Calculated properties

| compound | space group | system | functional | remark | γ$_{surf}$ [J m-2] |
|---|---|---|---|---|---|
| AuIn | P63/mmc | (10-10) surface, 3.7 Å film | HSE | doubtful: it includes the strain energy of another functional's geometry | 0.6 |
| B$_{2}$Fe$_{5}$Si | I4/mcm | (110) surface | r²SCAN | - | 2.4 |